Calculated properties

Formula; Symmetry; System; Method; Remark; Result
gamma-TiAl; -; Sn in dilute solid solution; r2SCAN meta-GGA; it replaces Al; "heat of solution at saturation 0.24 eV; change of volume 5.7 Å³ per solute atom"
delta-AuSn; P63/mmc; La in dilute solid solution; r2SCAN meta-GGA; it replaces Sn; "heat of solution at saturation 1.19 eV; change of volume 11.7 Å³ per solute atom"
Zr2Si; I4/mcm; dilute Hf solute; r2SCAN meta-GGA; it replaces Zr; "heat of solution at saturation 0.02 eV; change of volume -1.4 Å³ per solute atom"
cubic ZrCu2Zn intermetallic; Fm-3m; Rh in dilute solid solution; r2SCAN meta-GGA; it replaces Cu; "heat of solution at saturation 0.66 eV; change of volume 3.0 Å³ per solute atom"
hexagonal Rh2Al5 intermetallic; P63/mmc; Sc in dilute solid solution; r2SCAN meta-GGA; it replaces Al; "heat of solution at saturation 1.16 eV; change of volume 6.1 Å³ per solute atom"
Ti3ZnN; Pm-3m; dilute Ag solute; r2SCAN meta-GGA; it replaces Zn; "heat of solution at saturation 0.11 eV; change of volume 2.1 Å³ per solute atom"
L21 Co2FeAl; -; Ni in dilute solid solution; r2SCAN meta-GGA; it replaces Co; "heat of solution at saturation -0.07 eV; change of volume 1.8 Å³ per solute atom; solute moment 0.6 μB"